Calculated properties

[r2SCAN meta-GGA] Ag7SeF5 (space group Cmcm): unit cell volume (52 atoms) = 793.5 Å³
[OFR2] Sc3Au2In (space group P4/mmm): unit-cell volume (Z = 1) = 119.9 Å³
[DFT (PBE)] GaIn2 (space group Fm-3m): cell volume V (Z = 4) = 324.3 Å³
[r²SCAN+U] Cs6MnFeO6 (space group P21): unit cell volume = 661.9 Å³, number of atoms in the cell = 28
[r2SCAN meta-GGA] NaHgBi (space group F-43m): cell volume V (Z = 4) = 347.0 Å³, volume per atom = 28.92 Å³
[DFT-LDA] Y8C3O2 (space group C2/m): conventional cell volume = 482.8 Å³, number of atoms in the cell = 26
[revTPSS] cubic Hf3N4 (space group I-43d): unit-cell volume = 297.9 Å³, number of atoms in the cell = 28, volume per atom = 10.64 Å³
[r²SCAN+rVV10] InAlS3 (space group P31c): cell volume (Z = 14) = 1586 Å³
[MACE-MPA-0 (machine-learned potential)] Sr2ZrPbO6 (space group P4/mmm): cell volume (10 atoms) = 152.3 Å³
[revTPSS] Sc3ZrN3 (space group I-43m): unit cell volume = 745.4 Å³, number of formula units Z = 8
[DFT (PBEsol)] GaAlO3 (space group R-3): unit cell volume (hexagonal axes) = 273.7 Å³, number of formula units Z = 6, volume per atom = 9.124 Å³
[MACE-MPA-0 (machine-learned potential)] Sc4TeSe5 (space group C2): conventional cell volume (20 atoms) = 511.9 Å³, volume per atom = 25.59 Å³